Computed values

compound; method; remark; Allen-Feldman thermal conductivity at 300 K [W/(m K)]; thermal diffusivity at 300 K [mm²/s]
Sn0.51Ge0.29W0.2O2.2 glass; r2SCAN+rVV10; "a learned potential made the glass; this method failed its lab check; its conductivities tend to be low"; 0.589; 0.269
Hf0.65Al0.27Si0.08O1.86 glass; r2SCAN+rVV10; "a learned potential made the glass; this method failed its lab check; its conductivities tend to be low"; 0.827; 0.334
amorphous Ge47Ga19Se34; r2SCAN+rVV10; "a learned potential made the glass; this method failed its lab check; its conductivities tend to be low"; 0.281; 0.178
silicon aluminum oxynitride glass (Al/(Si+Al) = 0.21, N/(N+O) = 0.7); r2SCAN+rVV10; "a learned potential made the glass; this method failed its lab check; its conductivities tend to be low"; 1.29; 0.620
Sn0.47In0.4Ga0.13Ox glass; r2SCAN+rVV10; "a learned potential made the glass; this method failed its lab check; its conductivities tend to be low"; 0.815; 0.328
Se0.49Ga0.26Ge0.25 glass; r2SCAN+rVV10; "a learned potential made the glass; this method failed its lab check; its conductivities tend to be low"; 0.242; 0.158
Se0.47S0.34Sb0.19 glass; r2SCAN+rVV10; "a learned potential made the glass; this method failed its lab check; its conductivities tend to be low"; 0.140; 0.105
amorphous Si93Zr7 oxynitride with 20% N; r2SCAN+rVV10; "a learned potential made the glass; the cells have voids; this method failed its lab check; its conductivities tend to be low"; 0.900; 0.508
Si-Se-Ge glass (30 at.% Se and 20 at.% Ge, balance Si); r2SCAN+rVV10; "a learned potential made the glass; this method failed its lab check; its conductivities tend to be low"; 0.275; 0.182
Se0.43Te0.22Sb0.19Ge0.16 glass; r2SCAN+rVV10; "a learned potential made the glass; this method failed its lab check; its conductivities tend to be low"; 0.139; 0.112
S0.79Sb0.21 glass; r2SCAN+rVV10; "a learned potential made the glass; this method failed its lab check; its conductivities tend to be low"; 0.162; 0.118
silicon zirconium oxynitride glass (Zr/(Si+Zr) = 0.22, N/(N+O) = 0.29); r2SCAN+rVV10; "a learned potential made the glass; this method failed its lab check; its conductivities tend to be low"; 0.880; 0.445
Li2O-GeO2 glass (molar ratio 20:80); r2SCAN+rVV10; "a learned potential made the glass; this method failed its lab check; its conductivities tend to be low"; 0.746; 0.318
amorphous Si61Y39 oxynitride with 17% N; r2SCAN+rVV10; "a learned potential made the glass; this method failed its lab check; its conductivities tend to be low"; 0.771; 0.369
silicon yttrium aluminum oxynitride glass (Y/(Si+Y+Al) = 0.36, Al/(Si+Y+Al) = 0.25, N/(N+O) = 0.2); r2SCAN+rVV10; "a learned potential made the glass; this method failed its lab check; its conductivities tend to be low"; 0.869; 0.398
Al0.79Sr0.21O1.4 glass; r2SCAN+rVV10; "a learned potential made the glass; this method failed its lab check; its conductivities tend to be low"; 1.02; 0.462